crystal & symmetry & case & theory & remark & E_f [eV] \\
\hline
Hf3Nb3TiC7 & Cm & neutral Nb-on-Hf antisite (site 3 of 3), 42-atom cell, from the pure elements & OFR2 & doubtful: it includes the strain energy of another functional's geometry & 0.89 \\
LuPtSn & P31m & neutral Sn-on-Pt antisite (next to 3 Lu and 6 Sn), 27-atom cell, from the pure elements & r2SCAN & - & 3.33 \\
Nb8Ge & Fmmm & neutral Nb vacancy (next to 2 Ge and 12 Nb), 36-atom cell, Ge-rich & r2SCAN & - & 2.15 \\
tetragonal Ga₂Al & P4/mmm & neutral Ga-on-Al antisite (Ga_{Al}), supercell size: 54 atoms, chemical potential limit: Ga-rich & PBEsol & - & 0.19 \\
tetragonal BaAg₂Al₂ & I4/mmm & neutral Ba-site vacancy (V_{Ba}), pure-element reservoirs, 25-atom supercell & r2SCAN & - & 3.43 \\
monoclinic ScGa₇N₈ & Cm & neutral N-site vacancy (V_{N}), Wyckoff position 4b (0.03, 0.26, 0.18), in the N-rich limit & r2SCAN & - & 3.52 \\
hexagonal Y₄InSnC₂ & P-6m2 & neutral Y-on-In antisite (Y_{In}), pure-element reservoirs, 32-atom supercell & r2SCAN+rVV10+SOC & doubtful: it includes the strain energy of another functional's geometry & 0.71 \\
monoclinic OsAsSe & P2₁/c & neutral Se-site vacancy (V_{Se}), Se-rich & r2SCAN & - & 4.48 \\
monoclinic Ta₂W₄Mo & Cm & neutral Mo-on-Ta antisite (Mo_{Ta}) (next to 1 Mo, 2 Ta and 5 W), pure-element reservoirs, 28-atom supercell & MACE-MPA-0 (machine-learned potential) & - & 0.07 \\
orthorhombic Ga₃AlN₂P₂ & Amm2 & neutral P-on-Al antisite (P_{Al}), pure-element reservoirs, 32-atom supercell & optB86b-vdW & doubtful: it includes the strain energy of another functional's geometry & 2.65 \\
monoclinic SrCuMnSe₃ & P2₁/m & neutral Sr-site vacancy (V_{Sr}), pure-element reservoirs, 24-atom supercell & PBEsol & - & 3.73 \\
Sc5RuNi2 & I4/mcm & neutral Ni vacancy, 32-atom cell, from the pure elements & HSE06 & doubtful: it includes the strain energy of another functional's geometry & 1.14 \\